| Formula | Space group | Functional | Exfoliation energy [meV/Å²] | Exfoliation energy [meV/atom] | Layer ionisation energy [eV] |
|---|---|---|---|---|---|
| UTe2I2 | C2/m | r2SCAN+rVV10 | 14.6 | 79 | 5.63 |